Computed values

Ag$_2$CuS$_2$ (Immm, #71)
functional: DFT-r2SCAN
orbital-resolved DOS at E$_F$ for Ag 4d (eV⁻¹ per Ag atom): 0.057
orbital-resolved DOS at E$_F$ for Cu 3d (eV⁻¹ per Cu atom): 0.50
orbital-resolved DOS at E$_F$ for S 3p (eV⁻¹ per S atom): 0.43

Fe$_2$Rh$_5$Ge (Pbam, #55)
functional: DFT-r2SCAN
orbital-resolved DOS at E$_F$ for Fe 3d (eV⁻¹ per Fe atom): 0.25
orbital-resolved DOS at E$_F$ for Rh 4d (eV⁻¹ per Rh atom): 0.45
orbital-resolved DOS at E$_F$ for Ge 4s (eV⁻¹ per Ge atom): 0.047
orbital-resolved DOS at E$_F$ for Ge 4p (eV⁻¹ per Ge atom): 0.14

Nb$_2$RuPt$_6$ (C2/m, #12)
functional: DFT-r2SCAN
orbital-resolved DOS at E$_F$ for Nb 4d (eV⁻¹ per Nb atom): 0.50
orbital-resolved DOS at E$_F$ for Ru 4d (eV⁻¹ per Ru atom): 0.89
orbital-resolved DOS at E$_F$ for Pt 5d (eV⁻¹ per Pt atom): 0.42

RhGe$_{13}$Si$_{17}$P (P1, #1)
functional: DFT-r2SCAN
orbital-resolved DOS at E$_F$ for Rh 4d (eV⁻¹ per Rh atom): 0.13
orbital-resolved DOS at E$_F$ for Ge 4s (eV⁻¹ per Ge atom): 0.005
orbital-resolved DOS at E$_F$ for Ge 4p (eV⁻¹ per Ge atom): 0.013
orbital-resolved DOS at E$_F$ for Si 3p (eV⁻¹ per Si atom): 0.013
orbital-resolved DOS at E$_F$ for P 3p (eV⁻¹ per P atom): 0.029

Au3Sb2 (Ibam)
functional: DFT-r2SCAN
orbital-resolved DOS at E$_F$ for Au 5d (eV⁻¹ per Au atom): 0.13
orbital-resolved DOS at E$_F$ for Sb 5s (eV⁻¹ per Sb atom): 0.038
orbital-resolved DOS at E$_F$ for Sb 5p (eV⁻¹ per Sb atom): 0.65

La$_2$MoC$_2$ (Pnma, #62)
functional: DFT-r2SCAN
orbital-resolved DOS at E$_F$ for La 5d (eV⁻¹ per La atom): 0.52
orbital-resolved DOS at E$_F$ for La 4f (eV⁻¹ per La atom): 0.071
orbital-resolved DOS at E$_F$ for Mo 4d (eV⁻¹ per Mo atom): 0.89
orbital-resolved DOS at E$_F$ for C 2p (eV⁻¹ per C atom): 0.13

Fe$_3$GaN (R$\bar{3}$m, #166)
functional: DFT-r2SCAN
orbital-resolved DOS at E$_F$ for Fe 3d (eV⁻¹ per Fe atom): 0.27
orbital-resolved DOS at E$_F$ for Ga 4s (eV⁻¹ per Ga atom): 0.010
orbital-resolved DOS at E$_F$ for Ga 4p (eV⁻¹ per Ga atom): 0.033
orbital-resolved DOS at E$_F$ for N 2p (eV⁻¹ per N atom): 0.045

Mg3In4 (Cmmm)
functional: DFT-r2SCAN
orbital-resolved DOS at E$_F$ for In 5s (eV⁻¹ per In atom): 0.097
orbital-resolved DOS at E$_F$ for In 5p (eV⁻¹ per In atom): 0.39

FePd$_2$ (P$\bar{3}$m1, #164)
functional: DFT-r2SCAN
orbital-resolved DOS at E$_F$ for Fe 3d (eV⁻¹ per Fe atom): 0.87
orbital-resolved DOS at E$_F$ for Pd 4d (eV⁻¹ per Pd atom): 0.35

La$_2$Sn$_3$Bi$_3$ (Pmmm, #47)
functional: r2SCAN+rVV10
orbital-resolved DOS at E$_F$ for La 5d (eV⁻¹ per La atom): 0.55
orbital-resolved DOS at E$_F$ for La 4f (eV⁻¹ per La atom): 0.24
orbital-resolved DOS at E$_F$ for Sn 5s (eV⁻¹ per Sn atom): 0.097
orbital-resolved DOS at E$_F$ for Sn 5p (eV⁻¹ per Sn atom): 0.62
orbital-resolved DOS at E$_F$ for Bi 6s (eV⁻¹ per Bi atom): 0.053
orbital-resolved DOS at E$_F$ for Bi 6p (eV⁻¹ per Bi atom): 0.51

La$_3$Pt$_4$Zn$_7$ (C2/m, #12)
functional: DFT-r2SCAN
orbital-resolved DOS at E$_F$ for La 5d (eV⁻¹ per La atom): 0.88
orbital-resolved DOS at E$_F$ for La 4f (eV⁻¹ per La atom): 0.12
orbital-resolved DOS at E$_F$ for Pt 5d (eV⁻¹ per Pt atom): 0.18
orbital-resolved DOS at E$_F$ for Zn 3d (eV⁻¹ per Zn atom): 0.008

Y$_2$CuSb (Amm2, #38)
functional: DFT-r2SCAN
orbital-resolved DOS at E$_F$ for Y 4d (eV⁻¹ per Y atom): 0.72
orbital-resolved DOS at E$_F$ for Cu 3d (eV⁻¹ per Cu atom): 0.090
orbital-resolved DOS at E$_F$ for Sb 5s (eV⁻¹ per Sb atom): 0.005
orbital-resolved DOS at E$_F$ for Sb 5p (eV⁻¹ per Sb atom): 0.073

SrScNi$_{10}$ (Pmmm, #47)
functional: DFT-r2SCAN
orbital-resolved DOS at E$_F$ for Sr 4d (eV⁻¹ per Sr atom): 0.20
orbital-resolved DOS at E$_F$ for Sc 3d (eV⁻¹ per Sc atom): 0.27
orbital-resolved DOS at E$_F$ for Ni 3d (eV⁻¹ per Ni atom): 0.76

BaMg$_2$RhGa (P4/mmm, #123)
functional: DFT-r2SCAN
orbital-resolved DOS at E$_F$ for Ba 5d (eV⁻¹ per Ba atom): 0.80
orbital-resolved DOS at E$_F$ for Rh 4d (eV⁻¹ per Rh atom): 0.30
orbital-resolved DOS at E$_F$ for Ga 4s (eV⁻¹ per Ga atom): 0.006
orbital-resolved DOS at E$_F$ for Ga 4p (eV⁻¹ per Ga atom): 0.38

Tm$_2$Rh$_3$Ge$_5$ (C2/c, #15)
functional: DFT-r2SCAN
orbital-resolved DOS at E$_F$ for Tm 5d (eV⁻¹ per Tm atom): 0.42
orbital-resolved DOS at E$_F$ for Rh 4d (eV⁻¹ per Rh atom): 0.52
orbital-resolved DOS at E$_F$ for Ge 4s (eV⁻¹ per Ge atom): 0.043
orbital-resolved DOS at E$_F$ for Ge 4p (eV⁻¹ per Ge atom): 0.25

Ag2Au3Ga2 (C2/m)
functional: DFT-r2SCAN
orbital-resolved DOS at E$_F$ for Ag 4d (eV⁻¹ per Ag atom): 0.056
orbital-resolved DOS at E$_F$ for Au 5d (eV⁻¹ per Au atom): 0.082
orbital-resolved DOS at E$_F$ for Ga 4s (eV⁻¹ per Ga atom): 0.11
orbital-resolved DOS at E$_F$ for Ga 4p (eV⁻¹ per Ga atom): 0.40

Au$_5$Zn$_5$Al (P$\bar{1}$, #2)
functional: DFT-r2SCAN
orbital-resolved DOS at E$_F$ for Au 5d (eV⁻¹ per Au atom): 0.057
orbital-resolved DOS at E$_F$ for Zn 3d (eV⁻¹ per Zn atom): 0.005
orbital-resolved DOS at E$_F$ for Al 3p (eV⁻¹ per Al atom): 0.34

YPtZn$_3$ (Cmcm, #63)
functional: DFT-r2SCAN
orbital-resolved DOS at E$_F$ for Y 4d (eV⁻¹ per Y atom): 0.92
orbital-resolved DOS at E$_F$ for Pt 5d (eV⁻¹ per Pt atom): 0.22
orbital-resolved DOS at E$_F$ for Zn 3d (eV⁻¹ per Zn atom): 0.011

Sc$_5$TiCo$_6$ (Cmmm, #65)
functional: DFT-r2SCAN
orbital-resolved DOS at E$_F$ for Sc 3d (eV⁻¹ per Sc atom): 0.28
orbital-resolved DOS at E$_F$ for Ti 3d (eV⁻¹ per Ti atom): 0.45
orbital-resolved DOS at E$_F$ for Co 3d (eV⁻¹ per Co atom): 0.15

CaScPt$_2$Ga$_2$ (P$\bar{3}$m1, #164)
functional: DFT-r2SCAN
orbital-resolved DOS at E$_F$ for Ca 3d (eV⁻¹ per Ca atom): 0.30
orbital-resolved DOS at E$_F$ for Sc 3d (eV⁻¹ per Sc atom): 0.67
orbital-resolved DOS at E$_F$ for Pt 5d (eV⁻¹ per Pt atom): 0.26
orbital-resolved DOS at E$_F$ for Ga 4s (eV⁻¹ per Ga atom): 0.035
orbital-resolved DOS at E$_F$ for Ga 4p (eV⁻¹ per Ga atom): 0.74

Al₈Cu₄Tb (I4/mmm, no. 139)
functional: DFT-r2SCAN
orbital-resolved DOS at E$_F$ for Tb 5d (eV⁻¹ per Tb atom): 0.58
orbital-resolved DOS at E$_F$ for Cu 3d (eV⁻¹ per Cu atom): 0.067
orbital-resolved DOS at E$_F$ for Al 3p (eV⁻¹ per Al atom): 0.18

SrCo$_3$Si$_7$ (R$\bar{3}$c, #167)
functional: DFT-r2SCAN
orbital-resolved DOS at E$_F$ for Sr 4d (eV⁻¹ per Sr atom): 0.14
orbital-resolved DOS at E$_F$ for Co 3d (eV⁻¹ per Co atom): 0.33
orbital-resolved DOS at E$_F$ for Si 3p (eV⁻¹ per Si atom): 0.15

LaScIr (Pnma, #62)
functional: DFT-r2SCAN
orbital-resolved DOS at E$_F$ for La 5d (eV⁻¹ per La atom): 1.08
orbital-resolved DOS at E$_F$ for La 4f (eV⁻¹ per La atom): 0.093
orbital-resolved DOS at E$_F$ for Sc 3d (eV⁻¹ per Sc atom): 0.87
orbital-resolved DOS at E$_F$ for Ir 5d (eV⁻¹ per Ir atom): 0.20

YScCSe (P$\bar{3}$m1, #164)
functional: DFT-r2SCAN
orbital-resolved DOS at E$_F$ for Y 4d (eV⁻¹ per Y atom): 0.038
orbital-resolved DOS at E$_F$ for Sc 3d (eV⁻¹ per Sc atom): 0.019
orbital-resolved DOS at E$_F$ for C 2p (eV⁻¹ per C atom): 0.010
orbital-resolved DOS at E$_F$ for Se 4p (eV⁻¹ per Se atom): 0.012